Q: What does r2SCAN+rVV10 give for Ag2Cu(SeO3)2 in C2/m?
A: The electron mass (along b) is 3.9 m_e and the electron mass (at 3° from the normal to the ab plane) is 29 m_e.

Task: estimate the DFT (r2SCAN) result for AuScS$_{2}$ in R3m.
Answer: electron mass (in the ab plane) 0.48 m_e and electron mass (along c) 0.46 m_e

Task: estimate the r2SCAN+rVV10 result for RbLiReCl$_{6}$ in P$\bar{3}$1c.
Answer: electron mass (in the ab plane) 11 m_e and electron mass (along c) 32 m_e

Q: What does DFT (r2SCAN) give for KNpN$_{2}$ in C2/m?
A: The electron mass (along b) is 2.7 m_e, the electron mass (at 12° from the normal to the bc plane) is 6.8 m_e and the electron mass (at 12° from c) is 12 m_e.

Q: What does r2SCAN+rVV10 give for BaZrS3 in P63/mmc?
A: The electron mass (in the ab plane) is 0.17 m_e and the electron mass (along c) is 0.26 m_e.

Q: What does r2SCAN+rVV10 give for CeInSe2 in R-3m?
A: The electron mass (in the ab plane) is 12 m_e and the electron mass (along c) is 18 m_e.

Q: What does r2SCAN+rVV10 give for CaSn$_{2}$S$_{4}$ in Pnma?
A: The electron mass (along c) is 0.47 m_e, the electron mass (along b) is 0.82 m_e and the electron mass (along a) is 2.1 m_e.

Q: What does r2SCAN+U give for KNiPO$_{4}$ in Pna2$_{1}$?
A: The electron mass (along b) is 21 m_e and the electron mass (along c) is 29 m_e.

Task: estimate the r2SCAN+U result for CoTeO$_{4}$ in P2$_{1}$/c.
Answer: electron mass (at 4° from c) 0.38 m_e, electron mass (at 4° from the normal to the bc plane) 0.45 m_e and electron mass (along b) 0.49 m_e

Q: What does DFT (r2SCAN) give for K$_{2}$Ba(SO$_{4}$)$_{2}$ in R$\bar{3}$m?
A: The electron mass (in the ab plane) is 0.51 m_e and the electron mass (along c) is 0.54 m_e.

Q: What does r2SCAN+rVV10 give for PoBr in C2/m?
A: The electron mass (along b) is 0.12 m_e, the electron mass (along a) is 0.29 m_e and the electron mass (normal to the ab plane) is 5.6 m_e.

Q: What does r2SCAN+rVV10 give for C$_{12}$H$_{8}$CuN$_{4}$S$_{2}$ in C2/c?
A: The electron mass (at 17° from the normal to the ab plane) is 41 m_e.